Calculations on Fr2Li3Br5 (C2/m) with HSE06 yield a calculated band-gap energy of 5.3 eV.